Computed values

compound; symmetry; system; theory; remark; substitution energy E_sub [eV]
MgHgZn₂Te₄; #82; point defect Ga_{Zn} (site 1 of 2), 1 in 8; PET-OMat-S+D3(BJ) (machine-learned potential); -; 0.53
Lu₂Au₂In; #127; point defect Cd_{Au}, 1 in 12; r2SCAN; -; 1.32
Ti₅Si₃; #193; point defect W_{Ti} (8-fold site), 1 in 20; r2SCAN; -; 0.59
Co₂AlSi₂; #164; point defect Au_{Co}, 1 in 12; PBEsol; -; 1.91
HfTa₅C₆; #12; point defect Sn_{Ta} (site 3 of 3), 1 in 15; SevenNet-l3i5 (machine-learned potential); -; 5.14
BaIrGa₆; #123; point defect La_{Ba}, 1 in 4; r2SCAN+SOC; -; -0.80
LaPd5P; P4/mmm; As substituting for P, 1 in 4; r2SCAN; -; 0.30
D019 Ti3Sn; P63/mmc; Ga substituting for Sn, 1 in 6; PBEsol; -; 0.09
In₂GaP₂As; #8; point defect Pb_{In} (next to 1 As and 3 P), 1 in 12; LDA; doubtful: it includes the strain energy of another functional's geometry; 1.50
Zr₇As₄; #2; point defect Pb_{As} (site 4 of 4), 1 in 16; HSE06; -; 2.71
Zr₅Pb₃Se; #193; point defect P_{Se}, 1 in 4; MS1; doubtful: it includes the strain energy of another functional's geometry; -0.38
TiMn₂; #227; point defect Fe_{Mn}, 1 in 16; PBEsol; -; 0.00
Nb₂CrFe₃; #194; point defect Sc_{Nb}, 1 in 12; SevenNet-0 (machine-learned potential); -; -0.36
Ca₃MgN; #221; point defect Fe_{Mg}, 1 in 8; r2SCAN; doubtful: the cells may be in different spin or electronic states, so their differences needn't come from the stated change; 1.26
Ga₄NP₂As; #8; point defect Si_{N}, 1 in 4; vdW-DF3-opt2; doubtful: it includes the strain energy of another functional's geometry; 0.97
CdZn₅S₂Se₄; #1; point defect As_{Se} (site 2 of 4), 1 in 8; HSE06; doubtful: it includes the strain energy of another functional's geometry; 2.42
Nb3Au; Pm-3n; Sc substituting for Nb, 1 in 24; PET-OMAD-S (machine-learned potential); -; -0.46
ordered Ba₀.₅Sr₀.₅Al₂; #216; point defect K_{Sr}, 1 in 4; WC; doubtful: it includes the strain energy of another functional's geometry; 1.24
CaRuNiSi₂; #119; point defect Na_{Ca}, 1 in 5; r2SCAN+SOC; doubtful: it includes the strain energy of another functional's geometry; 1.71
AuCu₄Sn₃; #25; point defect Ag_{Au}, 1 in 4; r2SCAN; -; 0.38
Nb2Fe3Co; R-3m; Ni substituting for Fe, 1 in 12; HSE06; doubtful; -0.13
Sr₂Ir₃AgSn₄; #115; point defect Cd_{Ag}, 1 in 4; r2SCAN+SOC; doubtful: it includes the strain energy of another functional's geometry; 0.19
Ca2Al2O5; Ima2; Ag substituting for Ca, 1 in 8; SCAN+rVV10; doubtful: it includes the strain energy of another functional's geometry; 7.29
TiPdGe; #157; point defect Ru_{Pd}, 1 in 9; r2SCAN; -; 0.22